Computed values

Within DFT (r2SCAN), SrCuS$_{2}$O$_{6}$ [P-1] is found to have a maximum atomic magnetic moment μ$_{max}$ of 0.46 μ_B, a μ_0M_s of 0.00 T and a lowest energy among non-FM spin configurations, referenced to FM of -26 meV per magnetic atom.

Within r²SCAN+rVV10, Na3YTi2Te6 [C2/m] is found to have a net magnetization of 0.2 μB/atom.

K$_{2}$Na$_{2}$ZnAs$_{2}$ [R-3m] was studied in hybrid DFT (HSE06), where its calculated smallest valence-to-conduction band separation at the same k-point equals 1.29 eV and its calculated band gap in the presence of spin-orbit coupling equals 1.21 eV.

Within r²SCAN+rVV10, SrCaZnSbAs [Cmc2$_{1}$] is found to have a specific heat capacity at constant volume c$_{V}$ (T = 298 K) of 0.308 J g⁻¹ K⁻¹.

Within r²SCAN+rVV10 with HSE06 band edges, the orthorhombic Si$_{2}$N$_{2}$O(100)/orthorhombic Ca$_{2}$SiO$_{4}$(010) heterojunction is found to have a VBM of Si$_{2}$N$_{2}$O relative to Ca$_{2}$SiO$_{4}$ of -0.08 eV and a CBM of Si$_{2}$N$_{2}$O relative to Ca$_{2}$SiO$_{4}$ of 0.64 eV.

A freestanding sheet of SbSe$_{2}$ [P-3m1] (1 layer) was studied in rVV10, where its cleaving energy equals 0.5 J m-2.

Within DFT (r2SCAN), Ru-99 Mossbauer data on Ba$_{5}$Ru$_{3}$O$_{12}$ [Pnma] is found to have an average isomer shift relative to Ru metal of -0.02 mm/s.

alpha-AlF$_{3}$ was studied in DFT (r2SCAN), where its average on-site IFC (Al) equals 394 N/m and its average on-site IFC (F) equals 184 N/m.